Crystal & Symmetry & Method & Remark & Result \\
\hline
Ca3 O8 V2 & C2/m & r2SCAN+D3(BJ)-ATM & - & unit cell volume 331.6 Å³; number of atoms in the cell 26 \\
Cr2 Mn1 O4 & Fd-3m & DFT-r2SCAN & - & unit cell volume 596.4 Å³; number of formula units Z 8; volume per atom 10.65 Å³ \\
N1 O2 Sr1 Ta1 & P4mm & DFT-HSE06 & - & unit cell volume (Z = 1) 67.25 Å³ \\
Fe1 O5 V2 & P-1 & r2SCAN+U & - & unit cell volume (Z = 2) 194.7 Å³; volume per atom 12.17 Å³ \\
Cu4 Fe1 O6 Ti1 & P1 & r2SCAN+U & - & unit cell volume 137.8 Å³; number of formula units Z 1; volume per atom 11.48 Å³ \\
Ga2 S1 Se1 & R3m & r2SCAN+rVV10 & - & unit cell volume (hexagonal axes) 277.2 Å³; number of formula units Z 3 \\
Rh5Fe & P4/mmm & DFT-PBEsol & not the ground state & unit cell volume 78.81 Å³; number of formula units Z 1; volume per atom 13.13 Å³ \\
LaTeF & P4/nmm & SevenNet-0+D3(BJ) (machine-learned potential) & - & unit cell volume (6 atoms) 136.4 Å³ \\
MoOCl4 & I4 & vdW-DF-C09 & - & unit cell volume 257.2 Å³; number of atoms in the cell 12 \\
Al2 In2 N3 P1 & Cm & AM05 & - & unit cell volume 241.9 Å³; number of atoms in the cell 16 \\
N2 Sr2 Zn1 & I4/mmm & r2SCAN+rVV10 & - & unit cell volume (Z = 2) 187.3 Å³; volume per atom 18.73 Å³ \\
Al1 Cu1 Ti2 & Pmmm & DFT-PBEsol & - & unit cell volume (Z = 2) 117.6 Å³; volume per atom 14.70 Å³ \\
Al1 As1 In4 P4 & R3m & DFT-r2SCAN & - & unit cell volume (hexagonal axes) 753.8 Å³; number of formula units Z 3; volume per atom 25.13 Å³ \\
BaZnCd3 & I4mm & DFT-HSE06 & - & unit cell volume 275.0 Å³; number of atoms in the cell 10 \\
Al1 Mo3 & Fm-3m & PET-OMat-S (machine-learned potential) & - & unit cell volume (16 atoms) 248.1 Å³; volume per atom 15.51 Å³ \\
Cs2TiVF6 & C2/m & r2SCAN+U & - & unit cell volume (Z = 2) 375.4 Å³ \\
Zr3Cu & Pm-3m & DFT-PBEsol & - & unit cell volume 76.84 Å³; number of atoms in the cell 4 \\
Ta2SiC & P63/mmc & DFT (LDA) & - & unit cell volume (Z = 2) 107.0 Å³ \\
Cr1 Pt12 & Im-3 & DFT-r2SCAN & not the ground state; doubtful & unit cell volume (26 atoms) 404.4 Å³ \\
Ni2InSb & Pmn21 & DFT-PBEsol & - & unit cell volume 128.3 Å³; number of formula units Z 2; volume per atom 16.04 Å³ \\
Pd2 Si1 Zn1 & P2$_1$ & DFT-r2SCAN & - & unit cell volume (Z = 4) 225.0 Å³; volume per atom 14.06 Å³ \\
Rh1 Sn4 & R-3m & DFT-r2SCAN & - & unit cell volume (hexagonal axes, 15 atoms) 366.0 Å³ \\
N1 Sn1 Ti2 & R3m & DFT-r2SCAN & - & unit cell volume (hexagonal axes, 12 atoms) 171.4 Å³ \\
Ac2 Cu1 Se1 & Cmcm & DFT-r2SCAN & - & unit cell volume (16 atoms) 493.1 Å³ \\